Computed values

| crystal | symmetry | case | functional | result |
|---|---|---|---|---|
| Ca5TeSe4 (110) | No. 87 | CaSe-terminated, with CaSe and CaSe beneath, from the bulk band edges | r²SCAN+rVV10 | surface ionization energy 4.81 eV |
| TaRuAs | No. 216 | - | PET-OMat-S (machine-learned potential) | heat of formation -0.36 eV atom⁻¹ |
| NbRuIrZn | F-43m | - | DFT-r2SCAN | volume-normalised absorption cross-section of a small spherical particle in water over 400–700 nm 5.2 μm²/μm³; volume-normalised absorption cross-section of a small spherical particle in water over 700–1350 nm 2.1 μm²/μm³ |
| NaAu4Ga2 | P21/c | - | DFT-r2SCAN | minimum gold–gallium bond distance d_min 2.55 angstrom; minimum sodium–gold bond distance d_min 3.01 angstrom |